DFT-r2SCAN run on CsBiMo2O8 (space group P-3m1) finished: unit-cell volume (Z = 1) = 264.5 Å³
r2SCAN+rVV10 run on Ca3O(OH)4 (space group R-3m) finished: volume of the unit cell (hexagonal axes, Z = 3) = 393.8 Å³, volume per atom = 10.94 Å³
r2SCAN+rVV10 run on Mg5CrAs4 (space group P-3m1) finished: unit cell volume (Z = 7) = 1412 Å³, volume per atom = 20.17 Å³
DFT-r2SCAN run on ScCo5 (space group P6/mmm) finished: volume of the unit cell (6 atoms) = 77.64 Å³
MACE-MPA-0 (machine-learned potential) run on KCrOsO6 (space group P312) (remark: not the ground state) finished: unit cell volume = 141.4 Å³, number of formula units Z = 1
DFT-r2SCAN run on Co2Ge3Si (space group Aem2) finished: unit-cell volume = 327.3 Å³, number of atoms in the cell = 24, volume per atom = 13.64 Å³
r2SCAN+rVV10 run on ScMgAl2 (space group P3m1) finished: cell volume = 227.8 Å³, number of formula units Z = 3
MACE-MPA-0 (machine-learned potential) run on Fe5Co2 (space group Fmmm) finished: volume of the unit cell = 328.3 Å³, number of formula units Z = 4
DFT-r2SCAN run on Li2Mg2Hg5Cd (space group P4/mmm) finished: volume of the conventional unit cell = 198.9 Å³, number of formula units Z = 1, volume per atom = 19.89 Å³
MACE-MPA-0 (machine-learned potential) run on InGaAs2O8 (space group Immm) finished: volume of the unit cell = 260.4 Å³, number of formula units Z = 2, volume per atom = 10.85 Å³
DFT-PBEsol run on SnSi3 (space group P-4m2) finished: cell volume V = 186.3 Å³, number of formula units Z = 2, volume per atom = 23.28 Å³
DFT-HSE06 run on Na2Mg3SnS6 (space group C2/m) finished: cell volume (Z = 2) = 459.6 Å³